formula & symmetry & functional & result \\
\hline
ordered Ta$_{0.5}$Nb$_{0.5}$Fe$_{2}$ & F-43m & DFT (r2SCAN) & energy above hull 6 meV/atom; cohesive energy 5.56 eV/atom; states at Fermi level 1.04 per eV per atom; unenhanced Sommerfeld coefficient 7.38 mJ/(mol K²); density 10.17 g/cm³; formation energy with spin-orbit coupling -0.053 eV/atom \\
Os3RuSe8 & R-3 & DFT (r2SCAN) & mean linear thermal expansion coefficient at 300 K 6.793 10⁻⁶/K; mean Grüneisen parameter at 300 K 1.585; heat capacity at constant pressure at 300 K 278.9 J/(mol K); entropy at 298.15 K 335.5 J/(mol K) \\
rhodium silicide (RhSi) & C2/m & PBEsol+DMFT & electronic heat capacity coefficient γ 0.986 mJ/(mol K²) \\
YBiFe2O6 & R3 & r2SCAN+U & vibrational entropy (50 K) 16 J/(mol K); vibrational entropy (100 K) 55 J/(mol K); vibrational entropy (200 K) 142 J/(mol K); vibrational entropy (298 K) 216 J/(mol K); vibrational entropy (600 K) 371 J/(mol K); vibrational entropy (1000 K) 494 J/(mol K) \\
ZrCo$_{5}$Zn$_{7}$ & Imm2 & DFT (r2SCAN) & energy above hull 21 meV/atom; cohesive energy 3.17 eV/atom; states at Fermi level 0.47 per eV per atom; unenhanced Sommerfeld coefficient 14.4 mJ/(mol K²); density 8.07 g/cm³ \\
AgCrHfS$_{4}$ & Cm & DFT (r2SCAN) & isochoric heat capacity (50 K) 46.2 J/(mol K); isochoric heat capacity (100 K) 93.1 J/(mol K); isochoric heat capacity (200 K) 142.8 J/(mol K); isochoric heat capacity (298 K) 158.9 J/(mol K); isochoric heat capacity (600 K) 170.8 J/(mol K); isochoric heat capacity (1000 K) 172.9 J/(mol K) \\
Co$_{2}$GeO$_{3}$ & P-1 & r2SCAN+U & vibrational entropy (50 K) 10.2 J/(mol K); vibrational entropy (100 K) 36.0 J/(mol K); vibrational entropy (200 K) 90.6 J/(mol K); vibrational entropy (298 K) 135.6 J/(mol K); vibrational entropy (600 K) 228.6 J/(mol K); vibrational entropy (1000 K) 302.4 J/(mol K) \\
C$_{6}$H$_{6}$Li$_{2}$O$_{6}$ & C2/m & r2SCAN+rVV10 & vibrational entropy (50 K) 16 J/(mol K); vibrational entropy (100 K) 56 J/(mol K); vibrational entropy (200 K) 146 J/(mol K); vibrational entropy (298 K) 228 J/(mol K); vibrational entropy (600 K) 436 J/(mol K); vibrational entropy (1000 K) 632 J/(mol K) \\
In$_{2}$SnBi & P4/mmm & r2SCAN+rVV10 & energy above hull 108 meV/atom; cohesive energy 2.74 eV/atom; states at Fermi level 0.47 per eV per atom; unenhanced Sommerfeld coefficient 4.40 mJ/(mol K²); density 8.38 g/cm³; formation energy with spin-orbit coupling 0.088 eV/atom \\
Zr$_{2}$CoNi$_{6}$ & C2/m & DFT (r2SCAN) & energy above hull 35 meV/atom; cohesive energy 5.25 eV/atom; states at Fermi level 0.82 per eV per atom; unenhanced Sommerfeld coefficient 17.37 mJ/(mol K²); density 8.62 g/cm³ \\
Ti4Rh5Al & P4/mmm & DFT (r2SCAN) & energy above hull 43 meV/atom; cohesive energy 5.83 eV/atom; states at Fermi level 1.01 per eV per atom; unenhanced Sommerfeld coefficient 23.7 mJ/(mol K²); density 8.44 g/cm³ \\
CoPd$_{5}$Se & P4/mmm & DFT (r2SCAN) & energy above hull 15 meV/atom; cohesive energy 4.08 eV/atom; states at Fermi level 0.38 per eV per atom; unenhanced Sommerfeld coefficient 6.30 mJ/(mol K²); density 10.17 g/cm³ \\